According to r²SCAN, Pt₆Ga₂B in Fm3̄m (remark: elastically unstable) has a calculated density of 16.7 g/cm3.
At the r²SCAN level, a-Co₀.₅Ni₀.₂₂Nb₀.₁₄Si₀.₁₄ (remark: a learned potential made the glass) shows a mass density (ρ) of 8.309 g/cm3 and a formation energy per atom of -0.105 eV/atom.
According to r²SCAN+rVV10, Ti₃Os₃Si₂P in P6̄2m has a calculated density of 10.49 g/cm3, an E_coh per atom of 6.77 eV/atom and an electronic density of states at the Fermi level N(EF) of 0.43 per eV per atom.
At the r²SCAN+rVV10 level, BaTe₂S in P4̄2₁m shows a calculated density of 5.33 g/cm3, a decomposition energy ΔEd (compound minus competing phases) of 198 meV per atom and an E_coh per atom of 3.58 eV/atom.
At the r²SCAN level, FeScGaAlN₄ in I4/mmm shows a calculated density of 5.40 g/cm3, a decomposition energy ΔEd (compound minus competing phases) of 330 meV per atom and an E_coh per atom of 5.11 eV/atom.
According to r²SCAN+rVV10, HgBiAs in C2/m has a calculated density of 10.15 g/cm3, a decomposition energy ΔEd (compound minus competing phases) of 54 meV per atom, an E_coh per atom of 2.09 eV/atom and an electronic density of states at the Fermi level N(EF) of 0.13 per eV per atom.
According to r²SCAN, Rh₇Ag in Fm3̄m has a calculated density of 12.19 g/cm3, a mean nearest-neighbour distance of 2.712 Å, a lattice parameter along the a axis of 7.670 Å and an average distance from the Rh site to its 12 nearest neighbors of 2.712 Å.
At the r²SCAN+rVV10 level, melt-quenched amorphous Zr₀.₅₃La₀.₄₇O₁.₇₆₅ (remark: a learned potential made the glass) shows a mass density (ρ) of 5.76 g/cm3.